Computed values

| compound | symmetry | theory | remark | formation energy from the elements [eV/atom] |
|---|---|---|---|---|
| MgNi₄Ti | #216 | LDA | - | -0.4 |
| GaN₅Y₄ | #71 | OFR2 | - | -1.5 |
| FH₃O | #62 | r2SCAN+rVV10 | - | -1.4 |
| Sc2In3PuTe6 | C2/m | r2SCAN+rVV10 | - | -1.0 |
| Li4Be3(AsO4)3Cl | P-43n | r2SCAN | - | -2.1 |
| AlNTi | #160 | r2SCAN | - | -1.3 |
| CsGe₂Ni₃Si₂ | #166 | r2SCAN+rVV10 | - | -0.3 |
| K₄Pu₃Te₈Ti | #166 | r2SCAN+rVV10 | - | -1.3 |
| GaHfRh | #62 | r2SCAN+rVV10 | - | -0.8 |
| Au₂BaGaGe | #119 | r2SCAN | - | -0.6 |
| S₇SeSn₂Zr₂ | #156 | r2SCAN+D3(BJ) | - | -1.2 |
| O₈Rh₃Sr₂ | #12 | r2SCAN | - | -1.7 |
| magnesium boronitride | #123 | PBEsol | - | -0.9 |
| Cs2IrCl5F | I4mm | r2SCAN+rVV10 | - | -1.7 |
| Ca₂SiTe₄ | #121 | rev-vdW-DF2 | doubtful: it includes the strain energy of another functional's geometry | -0.8 |
| AlLa₂O₆Sc | #12 | WC | - | -3.6 |